First-principles data

Fe3N [P6322]
functional: PBEsol+DMFT
Sommerfeld parameter γ: 69.92 mJ/(mol K²)

SrCuBS4 [I4/mcm, No. 140], element: Cu
functional: harmonic phonons in HSE06 (as a correction to r2SCAN's)
upper-to-lower edge frequency ratio of the lowest phonon band gap (HSE06, 1 if no gap): 1.07
vibrational zero-point energy (ZPE) with the HSE06 hybrid functional: 52.5 meV atom⁻¹
vibrational contribution to the entropy at T = 298 K at the HSE06 level: 183.4 J/(mol K)
harmonic vibrational specific heat C_v at T = 298 K calculated with HSE06: 144.9 J/(mol K)
centroid of the Cu partial vibrational density of states (VDOS) in HSE06: 210 cm-1
HSE06-calculated mean force constant of the copper sublattice: 231 N/m

Ba2AuN2 [C2/c, No. 15]
functional: r²SCAN
energy above the hull (EAH): 34 meV atom⁻¹
atomization energy per atom: 4.10 eV per atom
electronic density of states at the Fermi level N(E_F): 0.46 per eV per atom
bare electronic specific heat coefficient γ: 5.45 mJ/(mol K²)
crystallographic density D_x: 6.66 g/cm³
ΔH_f (incl. SOC): -0.670 eV per atom

TaNiCu [P-6m2, No. 187]
functional: r²SCAN
energy above the hull (EAH): 95 meV atom⁻¹
atomization energy per atom: 5.60 eV per atom
electronic density of states at the Fermi level N(E_F): 0.66 per eV per atom
bare electronic specific heat coefficient γ: 4.68 mJ/(mol K²)
crystallographic density D_x: 12.8 g/cm³
ΔH_f (incl. SOC): -0.094 eV per atom

Sc2PtZn [Fm-3m]
functional: r²SCAN
energy above the hull (EAH): 0.0 meV atom⁻¹
atomization energy per atom: 4.69 eV per atom
electronic density of states at the Fermi level N(E_F): 0.50 per eV per atom
bare electronic specific heat coefficient γ: 4.72 mJ/(mol K²)
crystallographic density D_x: 8.11 g/cm³
ΔH_f (incl. SOC): -0.887 eV per atom

MnPdAu2 [P4/mmm, No. 123]
functional: r²SCAN
energy above the hull (EAH): 51 meV atom⁻¹
atomization energy per atom: 3.84 eV per atom
electronic density of states at the Fermi level N(E_F): 0.28 per eV per atom
bare electronic specific heat coefficient γ: 2.68 mJ/(mol K²)
crystallographic density D_x: 14.09 g/cm³
ΔH_f (incl. SOC): -0.307 eV per atom

Ca2NiPd [Fm-3m, No. 225]
functional: PBEsol+DMFT
Sommerfeld parameter γ: 5.048 mJ/(mol K²)

Fe6GaGe [P-6m2, No. 187], biaxial ε_∥ = -1%, (0001) plane
functional: PBEsol+DMFT
Sommerfeld parameter γ: 214.96 mJ/(mol K²)